First-principles data

monoclinic AuAl (No. 11), aluminum–gold anti-site defect pair, charge: 0 by r2SCAN meta-GGA => defect formation energy E_form of a closely spaced antisite pair 1.37 eV
ZnMoTeO6 (P21212), Te and Zn on each other's sites, charge: 0 by r2SCAN+rVV10 => defect formation energy E_form of a closely spaced antisite pair 2.10 eV
VFe5 (P4/mmm), Fe and V on each other's sites, charge: 0 by r2SCAN meta-GGA => defect formation energy E_form of a closely spaced antisite pair -0.34 eV
monoclinic ordered Sc0.25Ga0.75N (No. 8), gallium–scandium anti-site defect pair, charge: 0 by r2SCAN meta-GGA => defect formation energy E_form of a closely spaced antisite pair -0.42 eV